Computed values

1. α-Sr2VO4 (I4/mmm), Sr 3d5/2 core level: r²SCAN+U E_B measured from E_VBM 133.14 eV
2. CaAl2Si2-type BaMg2As2 (P-3m1), As 3d5/2 core level: HSE06 hybrid DFT E_B measured from E_VBM 39.01 eV